DFT (r2SCAN) run on hafnium zirconium oxide HfZrO₄ in Pc, No. 7, F(O)–F(O) center, ordered alloy finished: lowest obtained energy ΔE_min at 4.67 Å defect spacing and charge +2, measured from the closest-pair configuration = -0.04 eV, lowest obtained energy ΔE_min at 4.76 Å defect spacing and charge +2, measured from the closest-pair configuration = -0.04 eV, lowest obtained energy ΔE_min at 4.79 Å defect spacing and charge +2, measured from the closest-pair configuration = -0.04 eV
DFT (r2SCAN) run on scandium nickel germanide ScNi₆Ge₄ in P6̄m2, No. 187, (202̄1)-oriented surface (remark: on the NiGe side of (20−21), C next to Ni, O to Ni and Sc) finished: Ea(CO₂* dissociation, r2SCAN) = 0.26 eV, r2SCAN saddle-point energy for CO₂ dissociation = -1.08 eV
hybrid DFT (HSE06) run on BiOTeSe₂ in P4/nmm, No. 129 finished: theoretical VBM–CBM gap = 0.00 eV
Boltzmann transport with scattering in proportion to the density of states (r2SCAN's bands fitted to HSE06's, with spin-orbit coupling) run on lithium copper oxide LiCuO₂ in C2/m, No. 12, temperature: 600, bands: hse06, doping: 21 finished: S (n-type, 10²¹ cm⁻³, 600 K, 1/τ ∝ DOS) = -126 μV/K, Seebeck coefficient α with DOS-proportional scattering at a p-type doping level of 10²¹ cm⁻³ and 600 K = 134 μV/K